Computed values

DFT (r2SCAN) predicts that La2FeRhGe4 in Amm2 has a shear modulus of 45.2 GPa, a Young's modulus of 117 GPa, a Poisson ratio of 0.29, a density of 7.39 g/cm³, a hydrostatic bulk modulus of 93.8 GPa and a universal anisotropy index of 0.21.
DFT (r2SCAN) gives the ruthenium zinc antimonide Ru₉Zn₇Sb₈ in Fm-3m, No. 225 a shear modulus of 76.6 GPa, a Young's modulus of 196 GPa, a Poisson ratio of 0.28, a density of 9.22 g/cm³, a hydrostatic bulk modulus of 149 GPa and a universal anisotropy index of 0.00.
Measurements on Pd (Fm-3m) find a Young's modulus of 121 GPa, a density of 12 g/cm³ (at STP) and a bulk modulus of 180.8 GPa (298 K, isothermal). Measurements on Pd (fcc, Fm-3m) find a shear modulus of 46.1 GPa and a Poisson's ratio of 0.39 (298 K, annealed). DFT (r2SCAN) gives dhcp Pd a shear modulus of 56.3 GPa, a Young's modulus of 153 GPa, a Poisson ratio of 0.36, a density of 11.8 g/cm³, a hydrostatic bulk modulus of 184 GPa and a universal anisotropy index of 0.36.
DFT (r2SCAN) gives the rubidium lithium chromium oxide RbLiCrO₄ in P31c, No. 159 a shear modulus of 14.9 GPa, a Young's modulus of 38.7 GPa, a Poisson ratio of 0.30, a density of 3.02 g/cm³, a hydrostatic bulk modulus of 32.2 GPa and a universal anisotropy index of 1.0.